r²SCAN+rVV10 gives CrSbSe₄ (space group C2/m) an energy above the convex hull of 18 meV per atom, an atomisation energy per atom of 3.36 eV atom⁻¹, a D(EF) of 0.19 per eV per atom, an unrenormalised electronic heat capacity coefficient of 2.70 mJ/(mol K²), a density ρ of 5.67 g/cm³ and a spin-orbit-corrected formation energy per atom of -0.467 eV atom⁻¹. r2SCAN predicts that MoCrMn4 (space group F-43m) has an energy above the convex hull of 227 meV per atom, an atomisation energy per atom of 3.44 eV atom⁻¹, a D(EF) of 0.70 per eV per atom, an unrenormalised electronic heat capacity coefficient of 9.90 mJ/(mol K²) and a density ρ of 7.38 g/cm³. r2SCAN predicts that Pt3Al7 (space group Im-3m) has an energy above the convex hull of 61 meV per atom, an atomisation energy per atom of 5.03 eV atom⁻¹, a D(EF) of 0.27 per eV per atom, an unrenormalised electronic heat capacity coefficient of 6.3 mJ/(mol K²), a density ρ of 7.71 g/cm³ and a spin-orbit-corrected formation energy per atom of -0.807 eV atom⁻¹. r2SCAN gives iron iridium silicide (FeIrSi) (space group Pnma) an energy above the convex hull of 101 meV per atom, an atomisation energy per atom of 5.89 eV atom⁻¹, a D(EF) of 0.57 per eV per atom, an unrenormalised electronic heat capacity coefficient of 4.05 mJ/(mol K²), a density ρ of 12.07 g/cm³ and a spin-orbit-corrected formation energy per atom of -0.396 eV atom⁻¹. r2SCAN predicts that the Fe-Pd compound Fe₃Pd (space group Fm-3m) has an energy above the convex hull of 84 meV per atom, an atomisation energy per atom of 4.51 eV atom⁻¹, a D(EF) of 0.61 per eV per atom, an unrenormalised electronic heat capacity coefficient of 5.80 mJ/(mol K²) and a density ρ of 8.82 g/cm³. r2SCAN predicts that the Fe-Co-Ni compound FeCoNi₆ (space group P4/mmm) has an energy above the convex hull of 18 meV per atom, an atomisation energy per atom of 4.72 eV atom⁻¹, a D(EF) of 0.91 per eV per atom, an unrenormalised electronic heat capacity coefficient of 17.12 mJ/(mol K²) and a density ρ of 9.00 g/cm³. r2SCAN predicts that the Ca-Pd-Al compound CaPd₄Al₃ (space group R-3m) has an energy above the convex hull of 61 meV per atom, an atomisation energy per atom of 4.49 eV atom⁻¹, a D(EF) of 0.37 per eV per atom, an unrenormalised electronic heat capacity coefficient of 7.04 mJ/(mol K²) and a density ρ of 6.72 g/cm³. r2SCAN gives the Pd-Cu-Au compound Pd₁₂CuAu₃ (space group P4/mmm) an energy above the convex hull of 1 meV per atom, an atomisation energy per atom of 4.02 eV atom⁻¹, a D(EF) of 1.07 per eV per atom, an unrenormalised electronic heat capacity coefficient of 40.2 mJ/(mol K²), a density ρ of 13.18 g/cm³ and a spin-orbit-corrected formation energy per atom of -0.062 eV atom⁻¹.